First-principles data

When Pt2Au2ZrO5 (space group C2/m) is calculated with DFT (r2SCAN), the formation energy from the elements is -1.03 eV atom⁻¹.